KAg<sub>2</sub>Sb<sub>2</sub> in C2/m by r2SCAN+rVV10 → states at the Fermi level per eV per atom of its element (Ag 4d) 0.079, states at the Fermi level per eV per atom of its element (Sb 5s) 0.019, states at the Fermi level per eV per atom of its element (Sb 5p) 0.54
bilayer NbOsS<sub>4</sub> by r2SCAN+rVV10 (remark: this method failed a lab check: work of separation) → work of separation 0.369 J/m²
C28H16Br4N4 in P-1 by HSE06 → calculated band gap 2.6 eV
inverse spinel NiAl<sub>2</sub>O<sub>4</sub> in Imma by r2SCAN+U → largest spin moment within a sphere 1.68 μB, best other order less best altermagnet -12 meV per magnetic atom
C<sub>6</sub>H<sub>6</sub>AgNO<sub>3</sub>S in P2<sub>1</sub>/c by r2SCAN+rVV10 → formation energy -0.3 eV/atom
KHg2AlSe4 in I222 by r2SCAN+rVV10 → mean Bader charge (K) 0.84 e, mean Bader charge (Hg) 0.39 e, mean Bader charge (Al) 2.22 e, mean Bader charge (Se) -0.96 e
LiCu<sub>3</sub>O<sub>4</sub> in C2/m by r2SCAN+U → bulk modulus 112 GPa
BaGeNa2Te4 in I-42m by r2SCAN+rVV10 → formation energy -1.0 eV/atom
La<sub>2</sub>YNi<sub>2</sub>B<sub>2</sub>N<sub>3</sub> in I4/mmm by r²SCAN → field gradient Vzz (B) -1.44 ×10²¹ V/m², field gradient's asymmetry (B) 0.00, quadrupole coupling size (B) 1.41 MHz, highest NQR line (B) 0.705 MHz
Ba<sub>2</sub>PdAg in P2<sub>1</sub>/m by r²SCAN → bulk modulus 27 GPa
ZnGa<sub>2</sub>SeS<sub>3</sub> in P1 by r²SCAN → mean Bader charge (Zn) 0.93 e, mean Bader charge (Ga) 1.26 e, mean Bader charge (Se) -0.73 e, mean Bader charge (S) -0.91 e
amorphous Si–La–Sc–Ta–O (12.9 at.% Si, 11.5 at.% La, 7.9 at.% Sc, 3.6 at.% Ta and 64 at.% O) by a learned potential → density 4.739 g/cm³, number density 71.455 atoms/nm³, mean coordination of the cations 5.701
V2Ni2PtPd in Pmm2, -1.5% biaxial strain in the (100) plane, other dimensions held by CHGNet 0.3.0 (machine-learned potential) → energy relative to the unstrained cell 8.169 meV/atom, mean in-plane stress, positive in tension -7.233 GPa
V<sub>6</sub>WNb in P4/mmm by r²SCAN → density of states within about 0.2 eV of the Fermi level 1.581 states/eV per atom
Sc<sub>4</sub>ZrN<sub>4</sub> in I4/m by r²SCAN → absorption of a small sphere in water (400 to 700 nm) 23 μm²/μm³, absorption of a small sphere in water (700 to 1350 nm) 11 μm²/μm³
ordered NbGa<sub>1.5</sub>Al<sub>1.5</sub> in P-4m2 by r²SCAN → permittivity at 633 nm (ε1) 18, permittivity at 633 nm (ε2) 23